Calculations on Cu3Ti in P4/mmm with PET-OMAD-S (machine-learned potential) yield a conventional cell volume of 49.79 Å³, a number of formula units Z of 1 and a volume per atom of 12.45 Å³.
Calculations on PbSi2C3 in P3m1 with PET-OMat-S (machine-learned potential) yield a cell volume V of 77.94 Å³ and a number of atoms in the cell of 6.
With MACE-MPA-0 (machine-learned potential), we obtain for Al3Zr3Y2 in Amm2 (remark: doubtful: it relaxed to a cell whose proportions differ from the given one's by over 8%) a unit cell volume (Z = 2) of 355.7 Å³.
Calculations on In4Ti5 in I4/mmm with r²SCAN yield a unit-cell volume (Z = 2) of 343.3 Å³.
Calculations on SiC in P-6m2 with non-SCC DFTB (tight binding) yield a unit cell volume of 23.26 Å³ and a number of formula units Z of 1.
With r2SCAN+rVV10, we obtain for PdSn4Te4 in P-43m a conventional cell volume (Z = 1) of 270.6 Å³.
Calculations on VO5P in C2/c with r²SCAN yield a volume of the unit cell (Z = 4) of 313.9 Å³.
Calculations on MoW2Ge2Si4 in I4mm with GGA-PBEsol yield a volume of the conventional unit cell of 249.1 Å³, a number of atoms in the cell of 18 and a volume per atom of 13.84 Å³.